First-principles data

| Formula | Space group | Method | Result |
|---|---|---|---|
| orthorhombic Mn-Ru-Al compound MnRu3Al2 | Cmmm, no. 65 | r²SCAN | ε1 at 633 nm 0.06; imaginary part of the dielectric constant at a wavelength of 633 nm 16 |
| trigonal mercury cadmium sulfide (HgCdS2) | P3m1, no. 156 | GW (G0W0@r2SCAN) | theoretical smallest direct band-gap energy Eg,dir 1.22 eV; quasiparticle weight at the valence band maximum 0.74; QP renormalization factor Z_CBM 0.78; theoretical band-gap energy (incl. SOC) 1.19 eV; theoretical direct band gap with SOC 1.19 eV |